Simulation summary

According to r²SCAN+rVV10 with HSE06 band edges, a V(La) center in rhombohedral SrLaSbTe (space group R3m) (remark: further charges may be stable) has a zero-phonon line for hole capture in charge state -3 of 0.55 eV.
At the r²SCAN level, Ac2Al2Ge (space group Cmcm) shows an Ac 6d orbital occupancy per atom of 2.2, an Ac 6d-band center vs. E_F (occupied states) of -1.96 eV, an Ac 5f orbital occupancy per atom of 0.3, an Ac 5f-band center vs. E_F (occupied states) of -2.56 eV, an Al 3p orbital occupancy per atom of 2.1 and an Al 3p-band center vs. E_F (occupied states) of -2.47 eV.
According to r²SCAN+U, CoRh2TiO6 (space group R3) has an O 2p orbital occupancy per atom of 4.9 and an oxygen 2p band centre (filled states only, valence band top at zero) of -4.49 eV.
At the GFN1-xTB (tight binding) level, trigonal PbGe₈Si₃ (space group P3m1) (at 1 GPa) shows a frequency of the lowest Γ-point optical mode (negative values denote imaginary frequencies) of 16.98 1/cm.
According to r²SCAN+rVV10, triclinic C₇H₅ON (space group P1̄) has a distance to the convex hull of 260 meV/atom, an energy of cohesion of 5.31 eV/atom and a volumetric mass density of 1.38 g/cm3.
According to r²SCAN + SOC, rhombohedral ordered Mg₀.₅Cd₀.₅O (space group R3̄m) has a spin splitting of the valence band of 0.00 meV, a linear spin-splitting coefficient for holes of 0.00 eV Å, a CB spin splitting of 0.00 meV and a SOC-induced spin-splitting parameter α (conduction band) of 0.00 eV Å.
According to r²SCAN+U, monoclinic Na₂MgNiF₆ (space group P2₁/c) has a net magnetic moment μ of 0.0 μB/atom.
According to r²SCAN, D019 Ti₃In has an imaginary part of the interband dielectric function at 3 eV of 15 and an imaginary part of the interband dielectric function at 5 eV of 7.0.
According to r²SCAN, Ba2CdSi2O7 (space group P-421m) has an electron density-of-states effective mass of 0.49 mₑ, an effective density of states in the conduction band at room temperature of 8.6e+18 cm⁻³, an energy separation between the two lowest conduction bands of 1.56 eV, a hole effective mass m_h* of 2.8 mₑ, a m*_DOS,h of 2.9 mₑ and an effective DOS N_v (T = 300 K) of 1.3e+20 cm⁻³.
At the r²SCAN+rVV10 level, SnGaZnAlOx glass (Sn:Ga:Zn:Al = 39:22:22:17) (remark: a learned potential made the glass; this method failed its lab check; its conductivities tend to be low) shows a thermal conductivity at room temperature from Allen-Feldman theory of 0.826 W/(m·K) and a thermal diffusivity at room temperature of 0.325 mm²/s.
According to HSE, PdTeO3 (space group C2/m) has a theoretical electronic band gap of 2.5 eV.
At the r²SCAN+U level, tetragonal CoMn₂O₃ (space group P4₂/mmc) shows a net magnetic moment μ of 0.0 μB/atom.
According to r²SCAN with HSE06 band edges, a V(Ru) center in triclinic RuSi₄P₄ (space group P1) has an unpaired electron count at charge 0 of 0.00, an unpaired electron count at charge -1 of 1 and an unpaired electron count at charge -2 of 0.00.
According to HSE12, Pb substituting for Si (next to 4 Si) in SiSn (space group I-4) (1 in 15) has a theoretical maximum bandgap in the neighbourhood of the Fermi energy of 1.098 eV and a theoretical E_gap (HOMO-LUMO) of 1.098 eV.
According to r²SCAN+rVV10, InNbO₄ (110) on Rb₂S₃ (100) has a work of separation of 0.74 J/m2, a shortest interatomic distance across the interface of 2.42 Å and a dipole-induced potential shift at the interface of -0.52 eV.
At the r²SCAN level, tetragonal TiPd₄Zn₂Ga (space group P4/mmm) shows an unscreened Drude ħω_p of 4.95 eV, a lowest bare plasma energy over all polarisations of 3.56 eV, a lowest plasmon energy of 12.50 eV, a solar absorptivity of the opaque material of 43 %, a visible light transmission (VLT) through a 10 nm film of 21 % and a spectral width of the hyperbolic regime of 0.00 eV.
At the r²SCAN level, rhombohedral RbLuIn₂I₆ (space group R3) shows a frequency of the lowest Γ-point optical mode (negative values denote imaginary frequencies) of 25.75 1/cm.
According to r²SCAN, hexagonal Ag₆AuBi (space group P6̄m2) has a density of electronic states at ε_F of 0.25 per eV per atom.
At the r²SCAN+rVV10 level, UO2I (space group Cmcm) shows a V_zz(I) of -23.7 ×10²¹ V/m², an EFG asymmetry (I) of 0.12, a magnitude of C_Q(I) of 394 MHz and a highest I NQR frequency of 118 MHz.
At the GGA-PBEsol level, rhombohedral Hf₃Al₂B₄ (space group R32) shows a volume of 12 A^3/atom.
At the HSE level, orthorhombic CaZn₂WN₄ (space group Pmn2₁) shows a theoretical E_g^dir of 4.00 eV, a bandgap calculated with spin–orbit coupling (SOC) of 3.47 eV and a theoretical spin-orbit-corrected direct band-gap energy of 3.98 eV.
According to r²SCAN, tetragonal La₂RhSn₈ (space group P4/mmm) has a CIE 1976 lightness of 85, an a* coordinate in CIELAB color space of 0.00, a b* (CIELAB color) of 3 and a colour coordinate C* (CIELAB) of 3.
According to r²SCAN, monoclinic AgGaTeS (space group Cc) has an ion-clamped dielectric constant (r²SCAN) of 8.08.
According to r²SCAN+rVV10, monoclinic Pb₂HgO₂I₂ (space group C2/m) (calculated at 600 K) has a phonon frequency at 50% of cumulative κ_lat (grain size 100 nm) of 37 1/cm and a phonon frequency at 90% of cumulative κ_lat (grain size 100 nm) of 102 1/cm.